Lu3Al5O12 (Ia-3d), interstitial Lu
functional: r²SCAN with HSE06 band edges
remark: further charges may be stable
zero phonon line (hole capture at charge +2): 4.85 eV
relaxation energy (hole capture at charge +2): 1.22 eV
emission peak if radiative (hole capture at charge +2): 3.63 eV
emission width at 300 K (hole capture at charge +2): 0.71 eV

GaB3Sb2As2 (Cm, No. 8), +2% uniaxial strain along [010], other dimensions held
functional: PBEsol
lowest optical phonon at the zone centre (negative if imaginary): 29.83 cm⁻¹

double perovskite Ba2ZnWO6
functional: HSE06
electronic permittivity: 4.33
refractive index: 2.08
birefringence: 0.000
reflectance below the gap: 0.123
electronic polarisability: 16.9 Å³ per formula unit

(0001) Ti5Si3 surface (P63/mcm, No. 193), outermost layer a half-occupied layer of Ti, subsurface Ti3Si3
functional: r2SCAN
surface energy: 2.20 J/m2

HfNb2Ga4 (I4/mmm, No. 139)
functional: r2SCAN
colour CIELAB (L*): 74
colour CIELAB (a*): 5
colour CIELAB (b*): -3
colour CIELAB (C*): 6

NaAg2HfF8 (P2/m, No. 10)
functional: HSE06
calculated band gap: 1.17 eV

Rb2KPuF6 (P21/c, No. 14)
functional: HSE06
calculated band gap: 3.63 eV

PON (I212121)
functional: r2SCAN
electron mass (along b): 0.66 m_e
electron mass (along a): 0.83 m_e
electron mass (along c): 0.84 m_e